## rhombohedral Hf$_{2}$SbTe$_{2}$ [R$\bar{3}$m]
r2SCAN+rVV10 results
EFG tensor eigenvalue V$_{zz}$ for Hf: -3.94 ×10²¹ V/m²
η of the EFG at Hf: 0.00
abs(C$_{Q}$) for Hf: 321 MHz
highest Hf NQR frequency: 68.9 MHz
EFG tensor eigenvalue V$_{zz}$ for Sb: -2.80 ×10²¹ V/m²
η of the EFG at Sb: 0.00

## monoclinic Pa$_{2}$ICl$_{8}$ [C2/m]
r2SCAN+rVV10 results
EFG tensor eigenvalue V$_{zz}$ for I: 28.6 ×10²¹ V/m²
η of the EFG at I: 0.21
abs(C$_{Q}$) for I: 475 MHz
highest I NQR frequency: 141 MHz

## triclinic Na$_{3}$Np$_{2}$NbN$_{6}$ [P$\bar{1}$]
DFT-r2SCAN results
EFG tensor eigenvalue V$_{zz}$ for Nb: 7.90 ×10²¹ V/m²
η of the EFG at Nb: 0.73
abs(C$_{Q}$) for Nb: 61.1 MHz
highest Nb NQR frequency: 9.73 MHz

## La2CuSi [Amm2]
DFT-r2SCAN results
EFG tensor eigenvalue V$_{zz}$ for Cu: 7.10 ×10²¹ V/m²
η of the EFG at Cu: 0.55
abs(C$_{Q}$) for Cu: 37.8 MHz
highest Cu NQR frequency: 19.8 MHz
EFG tensor eigenvalue V$_{zz}$ for Si: -1.21 ×10²¹ V/m²
η of the EFG at Si: 0.50

## CeK₂Cl₈ [C2/m]
r2SCAN+rVV10 results
EFG tensor eigenvalue V$_{zz}$ for K: 1.36 ×10²¹ V/m²
η of the EFG at K: 0.31
abs(C$_{Q}$) for K: 1.98 MHz
highest K NQR frequency: 1.00 MHz
EFG tensor eigenvalue V$_{zz}$ for Ce: 3.68 ×10²¹ V/m²
η of the EFG at Ce: 0.67

## orthorhombic BaRhGa$_{3}$ [Imma]
DFT-r2SCAN results
EFG tensor eigenvalue V$_{zz}$ for Ba: 4.64 ×10²¹ V/m²
η of the EFG at Ba: 0.68
abs(C$_{Q}$) for Ba: 26.5 MHz
highest Ba NQR frequency: 14.2 MHz
EFG tensor eigenvalue V$_{zz}$ for Rh: -5.35 ×10²¹ V/m²
η of the EFG at Rh: 0.75

## monoclinic Sr$_{2}$LaBiO$_{6}$ [C2/m]
DFT-r2SCAN results
EFG tensor eigenvalue V$_{zz}$ for Sr: -5.53 ×10²¹ V/m²
η of the EFG at Sr: 0.72
abs(C$_{Q}$) for Sr: 40.8 MHz
highest Sr NQR frequency: 6.50 MHz
EFG tensor eigenvalue V$_{zz}$ for La: -7.65 ×10²¹ V/m²
η of the EFG at La: 0.16

## Pd2PtBi4 [C2/m]
r2SCAN+rVV10 results
EFG tensor eigenvalue V$_{zz}$ for Pd: -3.50 ×10²¹ V/m²
η of the EFG at Pd: 0.04
abs(C$_{Q}$) for Pd: 55.9 MHz
highest Pd NQR frequency: 16.8 MHz

## orthorhombic F [Cmce]
r2SCAN+rVV10 results
EFG tensor eigenvalue V$_{zz}$ for F: 62.2 ×10²¹ V/m²
η of the EFG at F: 0.01

## Nb2AuSn [P4/mmm]
DFT-r2SCAN results
EFG tensor eigenvalue V$_{zz}$ for Nb: -6.33 ×10²¹ V/m²
η of the EFG at Nb: 0.77
abs(C$_{Q}$) for Nb: 49.0 MHz
highest Nb NQR frequency: 7.76 MHz
EFG tensor eigenvalue V$_{zz}$ for Sn: -15.7 ×10²¹ V/m²
η of the EFG at Sn: 0.00

## orthorhombic FeF$_{2}$ [Pbca]
r2SCAN+U results
EFG tensor eigenvalue V$_{zz}$ for Fe: 16.3 ×10²¹ V/m²
η of the EFG at Fe: 0.44
EFG tensor eigenvalue V$_{zz}$ for F: -6.68 ×10²¹ V/m²
η of the EFG at F: 0.24

## monoclinic Ba$_{2}$Ni$_{2}$Sb$_{2}$N [C2/m]
DFT-r2SCAN results
EFG tensor eigenvalue V$_{zz}$ for N: -1.56 ×10²¹ V/m²
η of the EFG at N: 0.55
abs(C$_{Q}$) for N: 0.771 MHz
highest N NQR frequency: 0.684 MHz

## Mn2P2O7 [P21/c]
r2SCAN+U results
EFG tensor eigenvalue V$_{zz}$ for Mn: 3.89 ×10²¹ V/m²
η of the EFG at Mn: 0.45
abs(C$_{Q}$) for Mn: 31.0 MHz
highest Mn NQR frequency: 8.97 MHz
EFG tensor eigenvalue V$_{zz}$ for P: 6.41 ×10²¹ V/m²
η of the EFG at P: 0.14

## orthorhombic La$_{2}$NiPtSi$_{4}$ [Amm2]
DFT-r2SCAN results
EFG tensor eigenvalue V$_{zz}$ for Ni: -0.08 ×10²¹ V/m²
abs(C$_{Q}$) for Ni: 0.329 MHz
highest Ni NQR frequency: 0.165 MHz

## monoclinic RbSeO$_{2}$F [P2$_{1}$/m]
DFT-r2SCAN results
EFG tensor eigenvalue V$_{zz}$ for Rb: -2.08 ×10²¹ V/m²
η of the EFG at Rb: 0.23
abs(C$_{Q}$) for Rb: 6.70 MHz
highest Rb NQR frequency: 3.38 MHz
EFG tensor eigenvalue V$_{zz}$ for Se: -39.7 ×10²¹ V/m²
η of the EFG at Se: 0.86

## hexagonal Zr$_{6}$AlSn$_{2}$ [P$\bar{6}$2m]
DFT-r2SCAN results
EFG tensor eigenvalue V$_{zz}$ for Al: -1.21 ×10²¹ V/m²
η of the EFG at Al: 0.00
abs(C$_{Q}$) for Al: 4.28 MHz
highest Al NQR frequency: 1.28 MHz
EFG tensor eigenvalue V$_{zz}$ for Sn: 11.6 ×10²¹ V/m²
η of the EFG at Sn: 0.00